{"compound": "ThAl₄C₄", "space_group": "No. 87", "system": "holes", "method": "HSE06 + SOC", "Seebeck coefficient (1e+18 cm⁻³ doping, 300 K) [uV/K]": 480, "Seebeck coefficient (1e+19 cm⁻³ doping, 300 K) [uV/K]": 295, "Seebeck coefficient (1e+20 cm⁻³ doping, 300 K) [uV/K]": 158, "Seebeck coefficient (1e+21 cm⁻³ doping, 300 K) [uV/K]": 64}
{"compound": "TlInS2-III", "space_group": "P63/mmc", "system": "holes", "method": "r2SCAN + SOC", "remark": "The undoped crystal's own electrons and holes change the coefficient by 10 μV/K or more up to 10¹⁸ per cm³ at 600 K and up to 10¹⁹ at 900 K, and the second set's often at heavier doping and lower temperature too. Those values hang on the gap, and on giving electrons and holes the same relaxation time. r2SCAN usually makes a gap too narrow. HSE06 gives these bands a gap of 0.82 eV", "Seebeck coefficient (1e+18 cm⁻³ doping, 300 K) [uV/K]": 478, "Seebeck coefficient (1e+19 cm⁻³ doping, 300 K) [uV/K]": 282, "Seebeck coefficient (1e+20 cm⁻³ doping, 300 K) [uV/K]": 104}
{"compound": "Zr₂SeS₃", "space_group": "No. 12", "system": "n-type carriers", "method": "HSE06 + SOC", "Seebeck coefficient (1e+18 cm⁻³ doping, 300 K) [uV/K]": -525, "Seebeck coefficient (1e+19 cm⁻³ doping, 300 K) [uV/K]": -330, "Seebeck coefficient (1e+20 cm⁻³ doping, 300 K) [uV/K]": -157, "Seebeck coefficient (1e+21 cm⁻³ doping, 300 K) [uV/K]": -41}
{"compound": "MgZn2-type HfAl₂", "system": "n-type carriers", "method": "HSE06 + SOC", "Seebeck coefficient (1e+18 cm⁻³ doping, 300 K) [uV/K]": -9, "Seebeck coefficient (1e+19 cm⁻³ doping, 300 K) [uV/K]": -10, "Seebeck coefficient (1e+21 cm⁻³ doping, 300 K) [uV/K]": -24}
{"compound": "MgMoO₄·H₂O", "space_group": "No. 2", "system": "holes", "method": "r2SCAN + SOC", "remark": "The holes are so heavy that they may hop rather than move in bands, which the calculation assumes", "Seebeck coefficient (1e+18 cm⁻³ doping, 300 K) [uV/K]": 791, "Seebeck coefficient (1e+19 cm⁻³ doping, 300 K) [uV/K]": 593, "Seebeck coefficient (1e+20 cm⁻³ doping, 300 K) [uV/K]": 395, "Seebeck coefficient (1e+21 cm⁻³ doping, 300 K) [uV/K]": 199}
{"compound": "scheelite-type potassium periodate", "system": "holes", "method": "r2SCAN + SOC", "remark": "The holes are so heavy that they may hop rather than move in bands, which the calculation assumes", "Seebeck coefficient (1e+18 cm⁻³ doping, 300 K) [uV/K]": 848, "Seebeck coefficient (1e+19 cm⁻³ doping, 300 K) [uV/K]": 649, "Seebeck coefficient (1e+20 cm⁻³ doping, 300 K) [uV/K]": 451, "Seebeck coefficient (1e+21 cm⁻³ doping, 300 K) [uV/K]": 253}
{"compound": "InGeS3", "space_group": "C2/m", "system": "holes", "method": "r2SCAN + SOC", "remark": "The undoped crystal's own electrons and holes change the coefficient by 10 μV/K or more up to 10¹⁹ per cm³ at 900 K, and the second set's often at heavier doping and lower temperature too. Those values hang on the gap, and on giving electrons and holes the same relaxation time. r2SCAN usually makes a gap too narrow. HSE06 gives these bands a gap of 1.41 eV", "Seebeck coefficient (1e+18 cm⁻³ doping, 300 K) [uV/K]": 614, "Seebeck coefficient (1e+19 cm⁻³ doping, 300 K) [uV/K]": 416, "Seebeck coefficient (1e+20 cm⁻³ doping, 300 K) [uV/K]": 225, "Seebeck coefficient (1e+21 cm⁻³ doping, 300 K) [uV/K]": 56}
{"compound": "Bi₂Ge₃S₆", "space_group": "No. 12", "system": "holes", "method": "r2SCAN + SOC", "remark": "The undoped crystal's own electrons and holes change the coefficient by 10 μV/K or more up to 10¹⁸ per cm³ at 300 K, up to 10¹⁹ at 600 K and up to 10²⁰ at 900 K, and the second set's often at heavier doping and lower temperature too. Those values, of which some even have their sign reversed, hang on the gap, and on giving electrons and holes the same relaxation time. r2SCAN usually makes a gap too narrow. HSE06 gives these bands a gap of 0.38 eV", "Seebeck coefficient (1e+18 cm⁻³ doping, 300 K) [uV/K]": 275, "Seebeck coefficient (1e+19 cm⁻³ doping, 300 K) [uV/K]": 204, "Seebeck coefficient (1e+20 cm⁻³ doping, 300 K) [uV/K]": 126}
{"compound": "Hg3O2Cl2", "space_group": "P21/c", "system": "electrons", "method": "r2SCAN + SOC", "remark": "The undoped crystal's own electrons and holes change the coefficient by 10 μV/K or more up to 10¹⁸ per cm³ at 600 K and up to 10¹⁹ at 900 K, and the second set's often at heavier doping and lower temperature too. Those values hang on the gap, and on giving electrons and holes the same relaxation time. r2SCAN usually makes a gap too narrow. HSE06 gives these bands a gap of 1.29 eV", "Seebeck coefficient (1e+18 cm⁻³ doping, 300 K) [uV/K]": -342, "Seebeck coefficient (1e+19 cm⁻³ doping, 300 K) [uV/K]": -157, "Seebeck coefficient (1e+20 cm⁻³ doping, 300 K) [uV/K]": -40}
{"compound": "Cd₂TeS", "space_group": "No. 160", "system": "n-type carriers", "method": "HSE06 + SOC", "Seebeck coefficient (1e+18 cm⁻³ doping, 300 K) [uV/K]": -240, "Seebeck coefficient (1e+19 cm⁻³ doping, 300 K) [uV/K]": -87, "Seebeck coefficient (1e+20 cm⁻³ doping, 300 K) [uV/K]": -26}
{"compound": "lithium hexafluoroarsenate", "space_group": "No. 148", "system": "n-type carriers", "method": "HSE06 + SOC", "Seebeck coefficient (1e+18 cm⁻³ doping, 300 K) [uV/K]": -506, "Seebeck coefficient (1e+19 cm⁻³ doping, 300 K) [uV/K]": -310, "Seebeck coefficient (1e+20 cm⁻³ doping, 300 K) [uV/K]": -133, "Seebeck coefficient (1e+21 cm⁻³ doping, 300 K) [uV/K]": -35}
{"compound": "SnO", "space_group": "Pmn21", "system": "holes", "method": "HSE06 + SOC", "Seebeck coefficient (1e+18 cm⁻³ doping, 300 K) [uV/K]": 547, "Seebeck coefficient (1e+19 cm⁻³ doping, 300 K) [uV/K]": 350, "Seebeck coefficient (1e+20 cm⁻³ doping, 300 K) [uV/K]": 160, "Seebeck coefficient (1e+21 cm⁻³ doping, 300 K) [uV/K]": 41}
{"compound": "MgCd3O4", "space_group": "P-43m", "system": "holes", "method": "r2SCAN + SOC", "remark": "The undoped crystal's own electrons and holes change the coefficient by 10 μV/K or more up to 10¹⁸ per cm³ at 600 K and up to 10¹⁹ at 900 K, and the second set's often at heavier doping and lower temperature too. Those values, of which some even have their sign reversed, hang on the gap, and on giving electrons and holes the same relaxation time. r2SCAN usually makes a gap too narrow. HSE06 gives these bands a gap of 1.83 eV", "Seebeck coefficient (1e+18 cm⁻³ doping, 300 K) [uV/K]": 807, "Seebeck coefficient (1e+19 cm⁻³ doping, 300 K) [uV/K]": 608, "Seebeck coefficient (1e+20 cm⁻³ doping, 300 K) [uV/K]": 411, "Seebeck coefficient (1e+21 cm⁻³ doping, 300 K) [uV/K]": 218}
{"compound": "r-boron nitride", "system": "holes", "method": "r2SCAN + SOC", "Seebeck coefficient (1e+18 cm⁻³ doping, 300 K) [uV/K]": 698, "Seebeck coefficient (1e+19 cm⁻³ doping, 300 K) [uV/K]": 500, "Seebeck coefficient (1e+20 cm⁻³ doping, 300 K) [uV/K]": 302, "Seebeck coefficient (1e+21 cm⁻³ doping, 300 K) [uV/K]": 110}
{"compound": "Nb2Ir2InSb", "space_group": "I-42d", "system": "electrons", "method": "HSE06 + SOC", "Seebeck coefficient (1e+18 cm⁻³ doping, 300 K) [uV/K]": -443, "Seebeck coefficient (1e+19 cm⁻³ doping, 300 K) [uV/K]": -254, "Seebeck coefficient (1e+20 cm⁻³ doping, 300 K) [uV/K]": -100, "Seebeck coefficient (1e+21 cm⁻³ doping, 300 K) [uV/K]": -21}
{"compound": "Cd(H₂PO₃)₂·H₂O", "space_group": "No. 2", "system": "n-type carriers", "method": "r2SCAN + SOC", "Seebeck coefficient (1e+18 cm⁻³ doping, 300 K) [uV/K]": -610, "Seebeck coefficient (1e+19 cm⁻³ doping, 300 K) [uV/K]": -412, "Seebeck coefficient (1e+20 cm⁻³ doping, 300 K) [uV/K]": -218, "Seebeck coefficient (1e+21 cm⁻³ doping, 300 K) [uV/K]": -51}
{"compound": "Cd₄Te₃S", "space_group": "No. 25", "system": "holes", "method": "HSE06 + SOC", "Seebeck coefficient (1e+18 cm⁻³ doping, 300 K) [uV/K]": 416, "Seebeck coefficient (1e+19 cm⁻³ doping, 300 K) [uV/K]": 236, "Seebeck coefficient (1e+20 cm⁻³ doping, 300 K) [uV/K]": 106, "Seebeck coefficient (1e+21 cm⁻³ doping, 300 K) [uV/K]": 24}
{"compound": "Sr₃SeS₂", "space_group": "No. 164", "system": "n-type carriers", "method": "HSE06 + SOC", "Seebeck coefficient (1e+18 cm⁻³ doping, 300 K) [uV/K]": -491, "Seebeck coefficient (1e+19 cm⁻³ doping, 300 K) [uV/K]": -296, "Seebeck coefficient (1e+20 cm⁻³ doping, 300 K) [uV/K]": -121, "Seebeck coefficient (1e+21 cm⁻³ doping, 300 K) [uV/K]": -31}
{"compound": "SrZrGe₂O₇", "space_group": "No. 5", "system": "n-type carriers", "method": "r2SCAN + SOC", "Seebeck coefficient (1e+18 cm⁻³ doping, 300 K) [uV/K]": -403, "Seebeck coefficient (1e+19 cm⁻³ doping, 300 K) [uV/K]": -213, "Seebeck coefficient (1e+20 cm⁻³ doping, 300 K) [uV/K]": -69}
{"compound": "beta-germanium disulfide", "system": "holes", "method": "HSE", "Seebeck coefficient (1e+18 cm⁻³ doping, 300 K) [uV/K]": 620, "Seebeck coefficient (1e+19 cm⁻³ doping, 300 K) [uV/K]": 422, "Seebeck coefficient (1e+20 cm⁻³ doping, 300 K) [uV/K]": 228}
{"compound": "gallium(III) telluride", "space_group": "No. 9", "system": "n-type carriers", "method": "HSE06 + SOC", "Seebeck coefficient (1e+18 cm⁻³ doping, 300 K) [uV/K]": -456, "Seebeck coefficient (1e+19 cm⁻³ doping, 300 K) [uV/K]": -265, "Seebeck coefficient (1e+20 cm⁻³ doping, 300 K) [uV/K]": -112, "Seebeck coefficient (1e+21 cm⁻³ doping, 300 K) [uV/K]": -48}
{"compound": "NaCl-type silver fluoride", "system": "holes", "method": "HSE06 + SOC", "Seebeck coefficient (1e+18 cm⁻³ doping, 300 K) [uV/K]": 835, "Seebeck coefficient (1e+19 cm⁻³ doping, 300 K) [uV/K]": 637, "Seebeck coefficient (1e+20 cm⁻³ doping, 300 K) [uV/K]": 438, "Seebeck coefficient (1e+21 cm⁻³ doping, 300 K) [uV/K]": 240}
{"compound": "BaPbF6", "space_group": "R-3", "system": "electrons", "method": "r2SCAN + SOC", "Seebeck coefficient (1e+18 cm⁻³ doping, 300 K) [uV/K]": -467, "Seebeck coefficient (1e+19 cm⁻³ doping, 300 K) [uV/K]": -272, "Seebeck coefficient (1e+20 cm⁻³ doping, 300 K) [uV/K]": -106, "Seebeck coefficient (1e+21 cm⁻³ doping, 300 K) [uV/K]": -26}
{"compound": "wurtzite InAs", "space_group": "P63mc", "system": "electrons", "method": "r2SCAN + SOC", "remark": "The undoped crystal's own electrons and holes change the coefficient by 10 μV/K or more up to 10¹⁸ per cm³ at 600 K and up to 10¹⁸ at 900 K, and the second set's often at heavier doping and lower temperature too. Those values hang on the gap, and on giving electrons and holes the same relaxation time. r2SCAN usually makes a gap too narrow. HSE06 gives these bands a gap of 0.36 eV", "Seebeck coefficient (1e+18 cm⁻³ doping, 300 K) [uV/K]": -74, "Seebeck coefficient (1e+19 cm⁻³ doping, 300 K) [uV/K]": -32}